Within r2SCAN meta-GGA, ordered IrGa<sub>0.75</sub>Al<sub>0.25</sub> (P4/mmm) is found to have a K<sub>0</sub> of 248 GPa. Ba2ZnTeO6 (Fm-3m) was studied in r2SCAN meta-GGA, where its elastic stiffness C11 equals 173 GPa, its elastic stiffness C12 equals 112 GPa and its elastic stiffness C44 equals 94.0 GPa. Within HSE06 hybrid DFT, ordered Mg<sub>0.5</sub>Cd<sub>0.5</sub>S (P3m1) is found to have an energy relative to the ordered Pmc21 structure of 5.080 meV per atom. Ra<sub>2</sub>EuTeO<sub>6</sub> (Fm-3m) was studied in r2SCAN meta-GGA, where its absorption cross section per unit volume of a small sphere in water from 400 to 700 nm equals 3.0 μm²/μm³ and its absorption cross section per unit volume of a small sphere in water from 700 to 1350 nm equals 3.9 μm²/μm³. Within r2SCAN meta-GGA, KGaOS (Pmc21) is found to have a d<sub>NN</sub>(Ga–O) of 1.84 Å, a d<sub>NN</sub>(Ga–S) of 2.31 Å and a d<sub>NN</sub>(K–O) of 2.68 Å. Within r2SCAN meta-GGA, LaBi5O9 (Cm) is found to have a computed derivative of the band gap with respect to ln V of 3.84 eV and a computed direct-gap volume deformation potential a<sub>V</sub> of 3.78 eV. Within r2SCAN+rVV10, K-struvite (KMgPO<sub>4</sub>·6H<sub>2</sub>O) is found to have a 2p-projected electron count per O site in the occupied bands of 5.1 and an oxygen 2p band centre (filled states only, valence band top at zero) of -3.03 eV. K<sub>2</sub>NaN<sub>9</sub> (C2/m) was studied in DFT (PBEsol), where its longitudinal wave speed c<sub>L</sub> in a polycrystal equals 3.927 km/s, its transverse sound velocity v<sub>t</sub> of the polycrystalline aggregate equals 1.727 km/s and its Debye characteristic temperature from elastic data equals 221.2 K. Sc3Ni4Si4 (Immm) was studied in r2SCAN meta-GGA, where its elastic stiffness C11 equals 268 GPa, its elastic stiffness C12 equals 89.6 GPa, its elastic stiffness C13 equals 90.3 GPa, its elastic stiffness C22 equals 303 GPa, its elastic stiffness C23 equals 65.6 GPa and its elastic stiffness C33 equals 300 GPa. Nd<sub>2</sub>MgCu<sub>2</sub> (P4/mbm) was studied in r2SCAN meta-GGA, where its plasma energy equals 3.22 eV, its v<sub>F</sub>,rms equals 3.18 ×10⁵ m/s, its product of resistivity and mean free path equals 16.4 ×10⁻¹⁶ Ω m², its plasma frequency along the direction where it is lowest equals 3.16 eV, its maximum Drude plasma frequency equals 3.34 eV and its ρ × λ (best axis) equals 16.3 ×10⁻¹⁶ Ω m². Within r2SCAN meta-GGA, Mg<sub>15</sub>Ti<sub>2</sub>O<sub>14</sub>NF<sub>4</sub> (P-3m1) is found to have a ρλ figure of merit of 74.8 10⁻¹⁶ Ω m², a resistivity–mean free path product along the most favorable axis of 49.9 10⁻¹⁶ Ω m² and a current spin polarization P (majority minus minority) of 0.00 %. Within r2SCAN meta-GGA, Sc<sub>2</sub>MgAg<sub>2</sub> (P4/mbm) is found to have a shear elastic modulus of 21.2 GPa, a Young's modulus of 58.1 GPa, a Poisson's ratio (μ) of 0.37, a volumetric mass density of 5.24 g/cm³, a bulk modulus of 74.9 GPa and a universal anisotropic index of 0.12. pyrochlore Tm<sub>2</sub>Ti<sub>2</sub>O<sub>7</sub> was studied in r2SCAN shifted to the HSE06 gap, where its photon energy hν at the 10 per micron onset of direct absorption equals 4.72 eV, its direct-transition absorption coefficient α(589 nm) equals 0.00 per μm and its theoretical maximum power conversion efficiency of a 0.5 μm thick solar cell from direct absorption equals 0.0 %. Within MACE-MPA-0 (machine-learned potential), Sc<sub>3</sub>GeSe<sub>2</sub> (Immm) (uniaxially strained by -1.5% along [100]) is found to have a softest optical mode frequency at q = 0 (negative if unstable) of 92.67 1/cm. Within r2SCAN meta-GGA, SrPd<sub>4</sub>Pt<sub>2</sub> (I4/mmm) is found to have an electronic DOS at the Fermi energy of 1.04 per eV per atom. BaYCuCoO5 (P4mm) was studied in r2SCAN+U, where its root-mean-square displacement of Ba along one axis at 298 K equals 0.084 Å, its root-mean-square displacement of Y along one axis at 298 K equals 0.070 Å, its root-mean-square displacement of Cu along one axis at 298 K equals 0.070 Å, its root-mean-square displacement of Co along one axis at 298 K equals 0.065 Å and its root-mean-square displacement of O along one axis at 298 K equals 0.085 Å.